We ran PBEsol+DMFT on As3Ir4La2Mn (P-4m2) (remark: not the ground state) and found that its largest screened d-shell local moment in the paramagnetic phase is 3.050 Bohr magnetons and its max. instantaneous d moment is 3.320 Bohr magnetons.
When InMn5 (Cmmm) is calculated with PBEsol+DMFT, the largest screened d-shell local moment in the paramagnetic phase is 3.194 Bohr magnetons and the max. instantaneous d moment is 3.420 Bohr magnetons.
When La2PdNiSb2 (P-6m2) is calculated with PBEsol+DMFT, the largest screened d-shell local moment in the paramagnetic phase is 0.045 Bohr magnetons, the max. instantaneous d moment is 0.966 Bohr magnetons and the quasiparticle mass enhancement is 1.055.
We ran PBEsol+DMFT on Fe7Pd (Im-3m) and found that its largest screened d-shell local moment in the paramagnetic phase is 2.318 Bohr magnetons and its max. instantaneous d moment is 2.631 Bohr magnetons.
We ran PBEsol+DMFT on CNNbV (C2/m) (pressurized to 12 GPa) and found that its largest screened d-shell local moment in the paramagnetic phase is 0.174 Bohr magnetons, its max. instantaneous d moment is 1.764 Bohr magnetons and its quasiparticle mass enhancement is 1.227.
We ran PBEsol+DMFT on HfTi2 (P6/mmm) and found that its largest screened d-shell local moment in the paramagnetic phase is 0.124 Bohr magnetons, its max. instantaneous d moment is 1.671 Bohr magnetons and its quasiparticle mass enhancement is 1.189.
When Hf2NbMo3 (R-3m) is calculated with PBEsol+DMFT, the largest screened d-shell local moment in the paramagnetic phase is 0.059 Bohr magnetons, the max. instantaneous d moment is 1.764 Bohr magnetons and the quasiparticle mass enhancement is 1.066.
When Fe6GaGe (P4/mmm) is calculated with PBEsol+DMFT, the largest screened d-shell local moment in the paramagnetic phase is 1.809 Bohr magnetons and the max. instantaneous d moment is 2.341 Bohr magnetons.
We ran PBEsol+DMFT on L12 CrNi3 and found that its largest screened d-shell local moment in the paramagnetic phase is 2.762 Bohr magnetons and its max. instantaneous d moment is 3.238 Bohr magnetons.
When a titanium-for-manganese substitution (Ti(Mn)) in MgMn2O4 (Fddd) (on 1 of 8 sublattice sites) is calculated with PBEsol+DMFT, the largest screened d-shell local moment in the paramagnetic phase is 4.790 Bohr magnetons and the max. instantaneous d moment is 4.811 Bohr magnetons.
When cubic NiP2 (Pa-3) is calculated with PBEsol+DMFT, the largest screened d-shell local moment in the paramagnetic phase is 0.044 Bohr magnetons, the max. instantaneous d moment is 1.045 Bohr magnetons and the quasiparticle mass enhancement is 1.070.
We ran PBEsol+DMFT on Au2Pd (Cmmm) and found that its largest screened d-shell local moment in the paramagnetic phase is 0.015 Bohr magnetons, its max. instantaneous d moment is 0.619 Bohr magnetons and its quasiparticle mass enhancement is 1.020.
We ran PBEsol+DMFT on C3HfTa2V (R3m) and found that its largest screened d-shell local moment in the paramagnetic phase is 0.266 Bohr magnetons, its max. instantaneous d moment is 1.794 Bohr magnetons and its quasiparticle mass enhancement is 1.103.
When Ba2IrNiCd4 (Amm2) is calculated with PBEsol+DMFT, the largest screened d-shell local moment in the paramagnetic phase is 0.060 Bohr magnetons, the max. instantaneous d moment is 0.842 Bohr magnetons and the quasiparticle mass enhancement is 1.060.
We ran PBEsol+DMFT on BiNiRhSbSr (P4/nmm) and found that its largest screened d-shell local moment in the paramagnetic phase is 0.121 Bohr magnetons, its max. instantaneous d moment is 1.131 Bohr magnetons and its quasiparticle mass enhancement is 1.172.
We ran PBEsol+DMFT on Co4GeIn3 (Pmmm) and found that its largest screened d-shell local moment in the paramagnetic phase is 0.473 Bohr magnetons, its max. instantaneous d moment is 1.416 Bohr magnetons and its quasiparticle mass enhancement is 1.772.